DFT results

| Crystal | Symmetry | Method | Result |
|---|---|---|---|
| 1T-PtSe2 | P-3m1, #164 | DFT (LDA) | unit cell volume 57.49 Å³; number of atoms in the cell 3 |
| TaSi7C3Ge5 | R3m | PET-MAD-S 1.6 (machine-learned potential) | unit cell volume (hexagonal axes) 826.2 Å³; number of atoms in the cell 48 |
| Cr2GeN | P63/mmc, #194 | DFT-r2SCAN | volume of the unit cell 94.77 Å³; number of atoms in the cell 8; volume per atom 11.85 Å³ |
| La3ThW6O24 | P-1 | DFT-HSE06 | volume of the conventional unit cell 1019 Å³; number of atoms in the cell 68 |
| RbNiWCl6 | Pmma, #51 | r2SCAN+U+rVV10 | volume of the conventional unit cell (18 atoms) 512.8 Å³ |
| AgV2O6 | Pbcn | r2SCAN+U | conventional cell volume (Z = 4) 393.5 Å³; volume per atom 10.93 Å³ |
| Nd3NiGe2 | Pnma, #62 | DFT-PBE | unit cell volume (24 atoms) 592.6 Å³ |
| AgTeSe | P2/c, #13 | r2SCAN+rVV10 | cell volume 308.2 Å³; number of formula units Z 4 |
| cubic perovskite RbZnF3 | Pm-3m | DFT-PBEsol | unit cell volume (Z = 1) 69.18 Å³ |
| monoclinic AlNbO4 | - | DFT-r2SCAN | volume of the unit cell 282.0 Å³; number of formula units Z 4 |
| CaZnO2 | Pmmn, #59 | MACE-MPA-0 (machine-learned potential) | unit cell volume (8 atoms) 96.94 Å³; volume per atom 12.12 Å³ |
| LiNb3O8 | C2/c, #15 | MACE-MPA-0 (machine-learned potential) | cell volume V 585.3 Å³; number of atoms in the cell 48 |
| ThPa9 | P4/nmm, #129 | DFT-PBEsol | unit cell volume (20 atoms) 482.6 Å³ |
| BaMnSb2 | I4/mmm, #139 | DFT-PBE | unit cell volume 488.0 Å³; number of formula units Z 4 |
| Ga(IO3)3 | P63, #173 | DFT-r2SCAN | unit cell volume 383.2 Å³; number of formula units Z 2; volume per atom 14.74 Å³ |
| La3CoAl3Sn2 | P-62m, #189 | DFT-PBEsol | unit cell volume 211.1 Å³; number of formula units Z 1 |